[r2SCAN+rVV10] SrCaBr2F2 (P4mm): unit cell volume = 122.5 Å³, number of atoms in the cell = 6
[r2SCAN+rVV10] α-MgCl2 (R-3m): unit cell volume (hexagonal axes, Z = 3) = 217.7 Å³
[r2SCAN] BaGe2Li2Mg2 (R-3m, #166): unit cell volume (hexagonal axes) = 479.0 Å³, number of atoms in the cell = 21, volume per atom = 22.81 Å³
[r2SCAN] CsLa2CuSe6 (C2/c): cell volume V (40 atoms) = 1214 Å³
[EAM (force field)] Fe2PtNi9 (P4/mmm): conventional cell volume = 133.9 Å³, number of formula units Z = 1
[PBEsol] Al4C5Hf2 (R-3m, #166): cell volume (hexagonal axes, Z = 3) = 386.1 Å³
[r2SCAN] Y2V2Co15 (R-3m): cell volume V (hexagonal axes, Z = 3) = 726.8 Å³, volume per atom = 12.75 Å³
[r2SCAN+rVV10] K3PmSb2Te6 (C2/m, #12): unit-cell volume = 855.1 Å³, number of atoms in the cell = 24
[PET-MAD-S 1.6 (machine-learned potential)] Ti2ZnAl3 (Cmmm): conventional cell volume (12 atoms) = 185.2 Å³
[PBE] PtPb (P63/mmc): unit cell volume (Z = 2) = 93.79 Å³, volume per atom = 23.45 Å³
[HSE06] Sr4Ta2O9 (P-3c1): unit-cell volume = 458.1 Å³, number of atoms in the cell = 30, volume per atom = 15.27 Å³
[r2SCAN] BiCa5Ga2 (I4/mcm, #140): unit cell volume = 961.6 Å³, number of atoms in the cell = 32, volume per atom = 30.05 Å³
[LDA] trigonal Te (P3121, #152): volume of the unit cell = 92.86 Å³, number of atoms in the cell = 3, volume per atom = 30.95 Å³
[PBE] Hf2N2S (P-3m1, #164): volume of the unit cell = 71.63 Å³, number of atoms in the cell = 5
[r2SCAN] LaSc2Si (Cmcm, #63): volume of the unit cell = 406.2 Å³, number of atoms in the cell = 16, volume per atom = 25.39 Å³
[HSE06] TiPdSi (P63mc): unit cell volume (6 atoms) = 90.25 Å³